First-principles data

Formula & Space group & System & Functional & Remark & Result \\
\hline
monoclinic C16H14CoN8 & P2_1/c & - & r2SCAN+rVV10 & - & formation energy 0.04 eV/atom \\
POF & Pna21 & - & r2SCAN+rVV10 & - & electrons per atom (filled shells, P 3p) 1.7; band centre from the valence band top (filled shells, P 3p) -4.73 eV; electrons per atom (filled shells, O 2p) 4.6; band centre from the valence band top (filled shells, O 2p) -5.15 eV; electrons per atom (filled shells, F 2p) 5.4; band centre from the valence band top (filled shells, F 2p) -6.16 eV \\
monoclinic osmium trioxide difluoride & P2_1/c & - & r2SCAN+rVV10 & - & volume 12.7 Å³/atom \\
cubic Ni3Sb & Pm-3m & - & GGA-PBEsol & - & density of states within about 0.4 eV of the Fermi level 0.770 states/eV per atom \\
monoclinic NaPbVO4 & P2_1/m & - & r2SCAN+rVV10 & - & calculated band gap 3.59 eV \\
trigonal BaCaZn2Ge2 & P-3m1 & constrained to the BaCaZn2Sn2 lattice & HSE & - & lowest optical phonon at the zone centre (negative if imaginary) 41.67 cm⁻¹ \\
NbCrGe & P-62m & (10-10) surface, ending in Nb over Ge & r²SCAN & - & moment within spheres of topmost atoms (Nb) 0.87 μB; moment within spheres of topmost atoms (Cr) 3.12 μB \\
Ni8Sb & I4/mmm & - & PET-OMat-S (machine-learned potential) & without LO-TO splitting & highest zone-center phonon frequency 264 cm-1 \\
H-type lanthanum disilicate & - & - & r²SCAN & - & bulk modulus 124 GPa \\
tetragonal La2Rh4AlGe3 & P-4m2 & - & r²SCAN & - & plasma frequency 3.75 eV; rms Fermi velocity 3.65 ×10⁵ m/s; resistivity times mean free path 14.1 ×10⁻¹⁶ Ω m²; lowest plasma frequency 2.43 eV; highest plasma frequency 4.26 eV; resistivity times mean free path along best axis 11.1 ×10⁻¹⁶ Ω m² \\
trigonal HgZnPdF6 & P-31c & - & r2SCAN shifted to the HSE06 gap & - & onset of direct absorption at 1 per μm 3.71 eV; calculated onset above band gap 0.54 eV; onset of direct absorption at 10 per μm 4.88 eV; direct absorption at 589 nm 0.00 per μm; efficiency of an ideal solar cell 0.5 μm thick by direct absorption 0.8 % \\
hexagonal TmCuSi (10-12) & P6_3/mmc & top layer CuSi, then 2 Tm & r²SCAN & - & surface energy 1.42 J/m2 \\
tetragonal Ti2Ru3Ni2Al3 & P4mm & - & vdW-DF3-opt1 & - & density of states within about 0.4 eV of the Fermi level 0.416 states/eV per atom \\
Mg2Pt4Cu2B & I4/mmm & - & r²SCAN & - & nearest neighbours (Pt–B) 2.06 Å; nearest neighbours (Cu–B) 2.07 Å; nearest neighbours (Mg–Pt) 2.79 Å \\
h-boron nitride & P6_3/mmc & Zn interstitial & DD-RSH-CAM & - & zero phonon line (electron capture at charge +2) 3.60 eV; relaxation energy (electron capture at charge +2) 1.17 eV; mean phonon energy (electron capture at charge +2) 66 meV; lower bound on the Huang Rhys factor (electron capture at charge +2) 17.6; classical barrier to nonradiative capture (electron capture at charge +2) 1.26 eV; emission peak if radiative (electron capture at charge +2) 2.43 eV \\
RhSbS3 & Pnma & interstitial S, in the growth that favours it most & r2SCAN with HSE06 band edges & further charges may be stable & formation energy with Fermi level at valence band top (charge 0) 1.78 eV; formation energy with Fermi level at valence band top (charge -2) 4.24 eV \\
AgGaSe2(101) (I-42d) covered by CdSnAs2(100) (I-42d) & - & - & r2SCAN+rVV10 & - & work of separation 0.62 J/m²; shortest distance across 2.40 Å; interface dipole -0.81 eV \\
MoN2 & P-6m2 & -3% biaxial strain in the (0001) plane & GGA-PBEsol & doubtful: two programs disagree under PBEsol & lattice thermal conductivity along the c axis at 300 K 251.8 W/(m K) \\
Na2BaTa2O7 & I4/mmm & - & r²SCAN & - & field gradient Vzz (Na) -1.24 ×10²¹ V/m²; field gradient's asymmetry (Na) 0.00; quadrupole coupling size (Na) 3.11 MHz; highest NQR line (Na) 1.55 MHz; field gradient Vzz (Ba) 4.00 ×10²¹ V/m²; field gradient's asymmetry (Ba) 0.00 \\
Sr2YAu4Ga3 & P-4m2 & - & r²SCAN & - & formation energy -0.68 eV/atom \\
monoclinic Tl3BS3 & P2_1/m & vacant S site, Wyckoff position 4f (0.25, 0.59, 0.18), growth conditions most favorable for the defect & r2SCAN with HSE06 band edges & further charges may be stable & formation energy with Fermi level at valence band top (charge +2) -0.54 eV; formation energy with Fermi level at valence band top (charge +1) 0.99 eV; formation energy with Fermi level at valence band top (charge 0) 2.37 eV; formation energy with Fermi level at valence band top (charge -1) 4.21 eV; formation energy with Fermi level at valence band top (charge -2) 6.02 eV \\
hexagonal Pd3Au3Ga2 & P-62m & - & r²SCAN & - & resistivity times mean free path along worst axis 11.1 ×10⁻¹⁶ Ω m² \\
orthorhombic NbNiP & Pnma & - & r²SCAN & - & unscreened plasma energy of free electrons 2.29 eV; least unscreened plasma energy over polarisations 2.14 eV; lowest plasmon 22.70 eV; sunlight absorbed by an opaque piece 46 %; daylight through a 10 nm film 23 %; width of hyperbolic range 0.00 eV \\
monoclinic K2VO2(PO4) & P2_1/c & - & r²SCAN & - & elastic constant (C11) 42.4 GPa; elastic constant (C12) 17.6 GPa; elastic constant (C13) 17.2 GPa; elastic constant (C22) 42.8 GPa; elastic constant (C23) 16.0 GPa; elastic constant (C33) 30.7 GPa \\
monoclinic KNaNbCl2Br4 & C2/m & periodic 2/2 multilayer & r²SCAN & - & mean distance from K to its 11 nearest neighbours 3.587 Å; mean distance from Na to its 11 nearest neighbours 3.546 Å \\
Na2PtH6 & Fm-3m & - & r²SCAN & - & strongest infrared line 1813 cm-1; strongest infrared line's intensity 4806 km/mol; total infrared intensity 5357 km/mol; highest polar longitudinal frequency 1886 cm-1 \\
CoPdNi2 & P4/mmm & (110) surface, 9.1 Å film & HSE & doubtful: the run may have ended in a false, metastable or unconverged electronic or spin state & density of states within about 0.2 eV of the Fermi level 0.158 states/eV per atom; spin polarisation near the Fermi level -4.87 %; largest spin moment on one atom 2.267 μB \\
monoclinic Li5FeSi2O8 & C2 & - & r2SCAN+U & - & formation energy -2.57 eV/atom \\
orthorhombic RbAuO2 & Cmcm & - & r²SCAN & - & electron density of states mass 2.9 m_e; effective density of conduction states at 300 K 1.2e+20 per cm³; distance to the next conduction band 0.00 eV; hole mass 2.5 m_e; hole density of states mass 7.7 m_e; effective density of valence states at 300 K 5.4e+20 per cm³ \\
Nb3NiSi3 & C2/m & - & r²SCAN & - & net magnetic moment 0.00 μB/atom \\
BaFeCoAs2 & I-4m2 & - & r²SCAN & - & log moment slope with log volume 0.78; hydrostatic bulk modulus 60.8 GPa \\
triclinic C27H27NO4 & P1 & - & r2SCAN+rVV10 & - & mean electron effective mass 6.40 m_e \\